First-principles data

| crystal | symmetry | case | functional | remark | result |
|---|---|---|---|---|---|
| Nb2ZrSb | Cmcm | Mössbauer signal from 121Sb nuclei | DFT (r2SCAN) | - | Sb Mössbauer isomer shift with respect to InSb 2.31 mm/s; Sb quadrupole coupling constant 0.58 mm/s; antimony electric field gradient (Vzz) -1.32 ×10²¹ V/m²; asymmetry parameter η of the Sb EFG tensor 0.89 |
| HfZrTi2Ni4Ge4 | Pm | - | DFT (r2SCAN) | without LO-TO splitting | ω_max(Γ) 293 cm^-1 |